{"formula": "AlZn₂Pd₄Y", "sg": "No. 166", "xc": "r2SCAN", "mean Bader basin volume (Y) [Å³]": 13.9, "mean Bader basin volume (Pd) [Å³]": 20.2, "mean Bader basin volume (Zn) [Å³]": 13.2, "mean Bader basin volume (Al) [Å³]": 6.7}
{"formula": "Ba₃PoO₆", "sg": "No. 14", "xc": "r2SCAN shifted to the HSE06 gap", "onset of direct absorption at 1 per μm [eV]": 3.69, "computed onset above band gap [eV]": 0.38, "onset of direct absorption at 10 per μm [eV]": 4.14, "direct absorption at 589 nm [per μm]": 0.00, "efficiency of an ideal solar cell 0.5 μm thick by direct absorption [%]": 0.5}
{"formula": "ZnCuGe", "sg": "No. 216", "xc": "r2SCAN", "lowest optical phonon at the zone centre (negative if imaginary) [cm⁻¹]": 144.7, "electron-phonon coupling constant λ": 0.483, "electrons' mean free path at 300 K [nm]": 11.73}
{"formula": "SnTl₂Br₆", "sg": "No. 87", "xc": "r2SCAN+rVV10 shifted to the HSE06 gap", "refractive index at long wavelengths": 2.15, "electronic permittivity": 4.61, "refractive index at 589 nm": 2.26, "birefringence at long wavelengths": 0.004, "birefringence at 589 nm": 0.019, "onset of direct absorption at 1 per μm [eV]": 2.58}
{"formula": "Ga₂CuAgO₄", "sg": "No. 187", "xc": "HSE06 + spin-orbit coupling", "undoped conductivity over relaxation time (a, 900 K) [×10¹⁸ per Ω m s]": 0.00043, "undoped conductivity over relaxation time (c, 900 K) [×10¹⁸ per Ω m s]": 0.00047}
{"formula": "TaO(AsO4)", "sg": "P4/n", "case": "electrons", "xc": "HSE06 + spin-orbit coupling", "highest power factor over relaxation time (300 K) [×10¹⁰ W/(m K² s)]": 6.5, "highest power factor over relaxation time (600 K) [×10¹⁰ W/(m K² s)]": 22, "highest power factor over relaxation time (900 K) [×10¹⁰ W/(m K² s)]": 40}
{"formula": "Ga₂AsBi", "sg": "No. 122", "xc": "vdW-DF3-opt2", "bulk modulus [GPa]": 49}
{"formula": "RbNaSe", "sg": "No. 129", "xc": "PET-OMat-S (machine-learned potential)", "formation energy [eV/atom]": -0.84}
{"formula": "NiAg₃F₆", "sg": "No. 14", "xc": "r2SCAN+U", "nearest neighbours (Ni–F) [Å]": 1.96, "nearest neighbours (Ag–F) [Å]": 2.12}
{"formula": "Ag2ZnSiSSe3", "sg": "Cm", "xc": "PBEsol", "formation energy [eV/atom]": -0.36}
{"formula": "BaCa2Ga2Ge2", "sg": "Immm", "xc": "r2SCAN", "daylight through a 10 nm film [%]": 28, "width of hyperbolic range [eV]": 0.37, "mean interband ε2 from 800 to 2500 nm": 8.8}
{"formula": "TaCuO₃", "sg": "No. 167", "case": "neutral point defect V_O, O-rich", "xc": "r2SCAN", "formation energy [eV]": 4.45}
{"formula": "SrS", "sg": "Pm-3m", "case": "electrons", "xc": "r2SCAN + spin-orbit coupling", "Seebeck coefficient at 600 K (doping 1e+18 per cm³) [μV/K]": -572, "Seebeck coefficient at 600 K (doping 1e+19 per cm³) [μV/K]": -375, "Seebeck coefficient at 600 K (doping 1e+20 per cm³) [μV/K]": -193, "Seebeck coefficient at 600 K (doping 1e+21 per cm³) [μV/K]": -81}
{"formula": "Ir₃RhZr₂Si₄", "sg": "No. 115", "xc": "r2SCAN", "plasma frequency [eV]": 3.71, "rms Fermi velocity [×10⁵ m/s]": 3.99, "resistivity times mean free path [×10⁻¹⁶ Ω m²]": 16.0, "lowest plasma frequency [eV]": 2.50, "highest plasma frequency [eV]": 4.19, "resistivity times mean free path along best axis [×10⁻¹⁶ Ω m²]": 13.2}
{"formula": "Ca2FeGaO5", "sg": "Pnma", "xc": "r2SCAN+U and HSE06", "static dielectric constant": 15.7}
{"formula": "Pnma Sb2S3(101) on R-3m Sr2NI(10-11)", "xc": "r2SCAN+rVV10", "work of separation [J/m²]": 0.56, "shortest distance across [Å]": 1.69, "interface dipole [eV]": 1.28}
{"formula": "UMn₂CeO₈", "sg": "No. 82", "xc": "HSE06", "computed band gap [eV]": 1.84}
{"formula": "Sn₂AsP", "sg": "No. 38", "xc": "r2SCAN", "states at Fermi level with spin-orbit coupling [per eV per atom]": 0.27}
{"formula": "BaMgAu2Al", "sg": "I-4m2", "xc": "r2SCAN", "resistivity times mean free path along worst axis [×10⁻¹⁶ Ω m²]": 32.6}
{"formula": "Mn₄WV", "sg": "No. 216", "xc": "r2SCAN", "formation energy [eV/atom]": 0.14}
{"formula": "ScNi₂Ga on top of SiGe(001)", "xc": "r2SCAN", "interface energy [J/m²]": -0.07}
{"formula": "amorphous 53.8Al₂O₃-46.2SrO (mol%)", "xc": "r2SCAN+rVV10", "remark": "a learned potential made the glass", "mean Born charge (Al) [e]": 2.57, "mean Born charge (O) [e]": -1.87, "mean Born charge (Sr) [e]": 2.42}
{"formula": "Cu₃Y₂", "sg": "No. 63", "xc": "r2SCAN", "volume [Å³/atom]": 19.6}
{"formula": "Ni₅RuWNb", "sg": "No. 25", "xc": "MACE-MPA-0 (machine-learned potential)", "bulk modulus [GPa]": 227}
{"formula": "silver indium sulfide", "sg": "No. 156", "xc": "PBEsol", "lowest optical phonon at the zone centre (negative if imaginary) [cm⁻¹]": 30.69}
{"formula": "W₂La₂O₉", "sg": "No. 2", "case": "n-type carriers", "xc": "r2SCAN + spin-orbit coupling", "remark": "The electrons are so heavy that they may hop rather than move in bands, which the calculation assumes", "highest power factor over relaxation time (300 K) [×10¹⁰ W/(m K² s)]": 5.2, "highest power factor over relaxation time (600 K) [×10¹⁰ W/(m K² s)]": 4.5, "highest power factor over relaxation time (900 K) [×10¹⁰ W/(m K² s)]": 3.8}
{"formula": "GaEu₃O₆", "sg": "No. 36", "xc": "r2SCAN and HSE06", "elastic constant (C44) [GPa]": 54.9, "elastic constant (C55) [GPa]": 48.8, "elastic constant (C66) [GPa]": 44.6}
{"formula": "NaCsPH", "sg": "No. 156", "xc": "PBEsol", "lowest optical phonon at the zone centre (negative if imaginary) [cm⁻¹]": 84.53, "mean electronic relative permittivity": 4.915, "long-wavelength refractive index (mean over directions)": 2.217}
{"formula": "AuPd₆Mn₅", "sg": "No. 71", "xc": "r2SCAN", "plasma frequency [eV]": 3.19, "rms Fermi velocity [×10⁵ m/s]": 5.69, "resistivity times mean free path [×10⁻¹⁶ Ω m²]": 29.5, "lowest plasma frequency [eV]": 3.07, "highest plasma frequency [eV]": 3.26, "resistivity times mean free path along best axis [×10⁻¹⁶ Ω m²]": 26.6}
{"formula": "Ag₅AsO₄F₂", "sg": "No. 38", "xc": "r2SCAN + spin-orbit coupling", "remark": "The undoped crystal's own electrons and holes change the coefficient by 10 μV/K or more up to 10²⁰ per cm³ at 300 K, up to 10²⁰ at 600 K and up to 10²¹ at 900 K, and the second set's often at heavier doping and lower temperature too. Those values, of which some even have their sign reversed, hang on the gap, and on giving electrons and holes the same relaxation time. r2SCAN usually makes a gap too narrow. HSE06 gives these bands a gap of 1.15 eV", "undoped conductivity over relaxation time (300 K) [×10¹⁸ per Ω m s]": 0.80, "undoped conductivity over relaxation time (600 K) [×10¹⁸ per Ω m s]": 3.2, "undoped conductivity over relaxation time (900 K) [×10¹⁸ per Ω m s]": 6.4}
{"formula": "Sn₂ClF₃", "sg": "No. 198", "xc": "r2SCAN", "energy above hull [meV/atom]": 0.0, "cohesive energy [eV/atom]": 3.86, "density [g/cm³]": 4.57, "formation energy with spin-orbit coupling [eV/atom]": -2.107}
{"formula": "Ti3FeCo2", "sg": "P4/mmm", "xc": "r2SCAN", "site moments (Fe) [μB]": 1.48, "site moments (Co) [μB]": 1.38}